Calculated properties

Q: What does r2SCAN with HSE06 band edges give for a missing barium atom (VBa) in Ba1 O2 Sr1 (R-3m, #166)?
A: The zero phonon line (electron capture at charge -1) is 3.03 eV, the relaxation energy (electron capture at charge -1) is 0.82 eV, the mean phonon energy (electron capture at charge -1) is 35 meV, the lower bound on the Huang Rhys factor (electron capture at charge -1) is 23.4, the classical barrier to nonradiative capture (electron capture at charge -1) is 1.50 eV and the emission peak if radiative (electron capture at charge -1) is 2.21 eV.

Q: What does r2SCAN+rVV10 with HSE06 band edges give for a missing hydrogen atom (VH) in C₄H₂Cl₂N₄O₂ (C2/c, #15) (Wyck. 8f, x/a = 0.1, y/b = 0.07, z/c = 0.01)?
A: The zero phonon line (hole capture at charge 0) is 1.94 eV and the relaxation energy (hole capture at charge 0) is 2.39 eV.

Q: What does r2SCAN+rVV10 with HSE06 band edges give for substitutional chromium on the silicon site (CrSi) in orthorhombic silicon disulfide?
A: The zero phonon line (electron capture at charge 0) is 1.98 eV, the relaxation energy (electron capture at charge 0) is 0.27 eV, the mean phonon energy (electron capture at charge 0) is 50 meV, the lower bound on the Huang Rhys factor (electron capture at charge 0) is 5.3, the classical barrier to nonradiative capture (electron capture at charge 0) is 2.79 eV and the emission peak if radiative (electron capture at charge 0) is 1.72 eV.

Task: estimate the r2SCAN with HSE06 band edges result for substitutional potassium on the barium site (K_{Ba}) in Ba3 O18 P4 V2 (P-1, #2) (Wyckoff position 2i (0.42, 0.79, 0.41)) (remark: further charges may be stable).
Answer: zero phonon line (electron capture at charge 0) 2.04 eV, relaxation energy (electron capture at charge 0) 1.14 eV, mean phonon energy (electron capture at charge 0) 72 meV, lower bound on the Huang Rhys factor (electron capture at charge 0) 15.8 and emission peak if radiative (electron capture at charge 0) 0.90 eV

Q: What does r2SCAN with HSE06 band edges give for substitutional yttrium on the strontium site (YSr) in monazite-type strontium selenate?
A: The zero phonon line (hole capture at charge -1) is 4.15 eV, the relaxation energy (hole capture at charge -1) is 1.51 eV, the mean phonon energy (hole capture at charge -1) is 49 meV, the lower bound on the Huang Rhys factor (hole capture at charge -1) is 30.9, the classical barrier to nonradiative capture (hole capture at charge -1) is 1.16 eV and the emission peak if radiative (hole capture at charge -1) is 2.64 eV.

Task: estimate the r2SCAN with HSE06 band edges result for Ga vacancy in AgGaS2 (Pna21) (remark: further charges may be stable).
Answer: zero phonon line (hole capture at charge 0) 1.19 eV and relaxation energy (hole capture at charge 0) 0.82 eV

Q: What does r2SCAN with HSE06 band edges give for a zirconium self-interstitial (Zrᵢ) in O6 Si2 Zr1 (C2/c, #15)?
A: The zero phonon line (hole capture at charge +2) is 3.86 eV, the relaxation energy (hole capture at charge +2) is 0.97 eV, the mean phonon energy (hole capture at charge +2) is 71 meV, the lower bound on the Huang Rhys factor (hole capture at charge +2) is 13.6, the classical barrier to nonradiative capture (hole capture at charge +2) is 2.17 eV and the emission peak if radiative (hole capture at charge +2) is 2.90 eV.

Q: What does r2SCAN with HSE06 band edges give for bromine on the oxygen site (BrO) in Bi1 Br1 O2 Sr1 (Cmcm, #63) (remark: further charges may be stable)?
A: The zero phonon line (hole capture at charge 0) is 2.98 eV, the relaxation energy (hole capture at charge 0) is 1.41 eV, the mean phonon energy (hole capture at charge 0) is 29 meV, the classical barrier to nonradiative capture (hole capture at charge 0) is 0.44 eV, the emission peak if radiative (hole capture at charge 0) is 1.57 eV and the emission width at 300 K (hole capture at charge 0) is 0.67 eV.

Task: estimate the r2SCAN with HSE06 band edges result for a missing zinc atom (VZn) in inverse spinel zinc orthostannate (P4₁22, #91) (site at 0 0.22 0, multiplicity 4, Wyckoff letter a).
Answer: zero phonon line (electron capture at charge -1) 1.77 eV, relaxation energy (electron capture at charge -1) 0.90 eV, mean phonon energy (electron capture at charge -1) 49 meV, lower bound on the Huang Rhys factor (electron capture at charge -1) 18.4, classical barrier to nonradiative capture (electron capture at charge -1) 0.21 eV and emission peak if radiative (electron capture at charge -1) 0.87 eV

Task: estimate the r2SCAN with HSE06 band edges result for substitutional lithium on the magnesium site (LiMg) in kieserite (MgSO₄·H₂O) (remark: further charges may be stable).
Answer: zero phonon line (electron capture at charge 0) 5.65 eV, relaxation energy (electron capture at charge 0) 1.42 eV, mean phonon energy (electron capture at charge 0) 102 meV, lower bound on the Huang Rhys factor (electron capture at charge 0) 14.0, classical barrier to nonradiative capture (electron capture at charge 0) 3.15 eV and emission peak if radiative (electron capture at charge 0) 4.23 eV

Q: What does r2SCAN with HSE06 band edges give for a missing boron atom (VB) in YB₃O₆ (yttrium metaborate) (Ibam, #72) (crystallographic site 4b, atomic coordinates (0.5, 0, 0.25)) (remark: further charges may be stable)?
A: The zero phonon line (electron capture at charge -2) is 3.71 eV, the relaxation energy (electron capture at charge -2) is 1.41 eV, the mean phonon energy (electron capture at charge -2) is 94 meV, the classical barrier to nonradiative capture (electron capture at charge -2) is 0.94 eV, the emission peak if radiative (electron capture at charge -2) is 2.30 eV and the emission width at 300 K (electron capture at charge -2) is 0.88 eV.

Task: estimate the r2SCAN+rVV10 with HSE06 band edges result for substitutional promethium on the magnesium site (PmMg) in Br1 Cl3 Mg2 (R-3m, #166) (site at 0 0 0, multiplicity 3, Wyckoff letter a).
Answer: zero phonon line (hole capture at charge 0) 5.00 eV, relaxation energy (hole capture at charge 0) 0.65 eV, mean phonon energy (hole capture at charge 0) 32 meV, classical barrier to nonradiative capture (hole capture at charge 0) 7.26 eV, emission peak if radiative (hole capture at charge 0) 4.35 eV and emission width at 300 K (hole capture at charge 0) 0.46 eV

Task: estimate the r2SCAN with HSE06 band edges result for substitutional nickel on the indium site (NiIn) in H1 In1 O4 Se1 (P-1, #2) (Wyckoff position 2i (0.11, 0.02, 0.19)) (remark: further charges may be stable).
Answer: zero phonon line (electron capture at charge 0) 3.44 eV, relaxation energy (electron capture at charge 0) 0.95 eV, mean phonon energy (electron capture at charge 0) 75 meV, lower bound on the Huang Rhys factor (electron capture at charge 0) 12.6, classical barrier to nonradiative capture (electron capture at charge 0) 1.64 eV and emission peak if radiative (electron capture at charge 0) 2.49 eV

Task: estimate the r2SCAN with HSE06 band edges result for magnesium on the silicon site (MgSi) in wadsleyite (magnesium orthosilicate) (remark: further charges may be stable).
Answer: zero phonon line (electron capture at charge -1) 3.79 eV, relaxation energy (electron capture at charge -1) 1.35 eV, mean phonon energy (electron capture at charge -1) 72 meV, lower bound on the Huang Rhys factor (electron capture at charge -1) 18.7, classical barrier to nonradiative capture (electron capture at charge -1) 1.10 eV and emission peak if radiative (electron capture at charge -1) 2.44 eV

Q: What does r2SCAN with HSE06 band edges give for La on Ag's site in LaAgOTe (P4/nmm)?
A: The zero phonon line (hole capture at charge +1) is 1.32 eV, the relaxation energy (hole capture at charge +1) is 0.43 eV, the mean phonon energy (hole capture at charge +1) is 15 meV, the lower bound on the Huang Rhys factor (hole capture at charge +1) is 29.0, the classical barrier to nonradiative capture (hole capture at charge +1) is 0.47 eV and the emission peak if radiative (hole capture at charge +1) is 0.90 eV.

Task: estimate the r2SCAN+rVV10 with HSE06 band edges result for substitutional bromine on the selenium site (BrSe) in Cs1 Ga1 Se3 (P2₁/c, #14) (4e (0.5, 0.67, 0.69)) (remark: further charges may be stable).
Answer: zero phonon line (electron capture at charge +1) 1.49 eV and classical barrier to nonradiative capture (electron capture at charge +1) 0.03 eV

Q: What does HSE06 hybrid DFT give for Bi on S's site in 2H-WS2 (P63/mmc)?
A: The zero phonon line (electron capture at charge 0) is 1.34 eV, the relaxation energy (electron capture at charge 0) is 0.09 eV, the mean phonon energy (electron capture at charge 0) is 22 meV, the lower bound on the Huang Rhys factor (electron capture at charge 0) is 4.3, the classical barrier to nonradiative capture (electron capture at charge 0) is 4.11 eV and the emission peak if radiative (electron capture at charge 0) is 1.25 eV.

Q: What does r2SCAN with HSE06 band edges give for a missing sulfur atom (VS) in Ag2 Be1 S4 Si1 (I-4, #82) (remark: further charges may be stable)?
A: The zero phonon line (electron capture at charge +2) is 2.21 eV, the relaxation energy (electron capture at charge +2) is 0.77 eV, the mean phonon energy (electron capture at charge +2) is 30 meV, the classical barrier to nonradiative capture (electron capture at charge +2) is 0.67 eV, the emission peak if radiative (electron capture at charge +2) is 1.44 eV and the emission width at 300 K (electron capture at charge +2) is 0.50 eV.

Task: estimate the r2SCAN+rVV10 with HSE06 band edges result for substitutional phosphorus on the sulfur site (PS) in I-copper tungsten sulfide (I-42m, #121).
Answer: zero phonon line (hole capture at charge -1) 1.22 eV, relaxation energy (hole capture at charge -1) 0.09 eV, emission peak if radiative (hole capture at charge -1) 1.14 eV and emission width at 300 K (hole capture at charge -1) 0.16 eV

Task: estimate the r2SCAN with HSE06 band edges result for S vacancy in Ag2Ga2Se3S (C2).
Answer: zero phonon line (hole capture at charge -1) 1.44 eV, relaxation energy (hole capture at charge -1) 0.23 eV, mean phonon energy (hole capture at charge -1) 18 meV, lower bound on the Huang Rhys factor (hole capture at charge -1) 12.7, classical barrier to nonradiative capture (hole capture at charge -1) 1.56 eV and emission peak if radiative (hole capture at charge -1) 1.21 eV

Task: estimate the r2SCAN+rVV10 with HSE06 band edges result for Na vacancy in Cs2NaErCl6 (Fm-3m) (remark: further charges may be stable).
Answer: zero phonon line (electron capture at charge 0) 5.02 eV, relaxation energy (electron capture at charge 0) 1.82 eV, mean phonon energy (electron capture at charge 0) 24 meV, lower bound on the Huang Rhys factor (electron capture at charge 0) 74.9, classical barrier to nonradiative capture (electron capture at charge 0) 1.40 eV and emission peak if radiative (electron capture at charge 0) 3.20 eV

Q: What does r2SCAN with HSE06 band edges give for a missing oxygen atom (VO) in Ba1 O8 P2 Si1 (C2/m, #12) (Wyckoff position 4i (0.32, 0, 0.88)) (remark: further charges may be stable)?
A: The zero phonon line (electron capture at charge +2) is 4.44 eV, the relaxation energy (electron capture at charge +2) is 3.33 eV, the mean phonon energy (electron capture at charge +2) is 22 meV, the lower bound on the Huang Rhys factor (electron capture at charge +2) is 151.6, the classical barrier to nonradiative capture (electron capture at charge +2) is 0.09 eV and the emission peak if radiative (electron capture at charge +2) is 1.12 eV.

Task: estimate the r2SCAN with HSE06 band edges result for N on O's site in Mg2(BO3)F (Pnma) (site 4c at 0.24 0.25 0.0).
Answer: zero phonon line (electron capture at charge 0) 3.56 eV, relaxation energy (electron capture at charge 0) 1.59 eV, mean phonon energy (electron capture at charge 0) 87 meV, lower bound on the Huang Rhys factor (electron capture at charge 0) 18.3 and emission peak if radiative (electron capture at charge 0) 1.97 eV

Q: What does r2SCAN with HSE06 band edges give for substitutional phosphorus on the silicon site (PSi) in Al2 Fe3 Si3 (P-1, #2) (Wyckoff position 2i (0.18, 0.98, 0.89))?
A: The zero phonon line (electron capture at charge +1) is 0.52 eV, the relaxation energy (electron capture at charge +1) is 0.09 eV, the emission peak if radiative (electron capture at charge +1) is 0.43 eV and the emission width at 300 K (electron capture at charge +1) is 0.16 eV.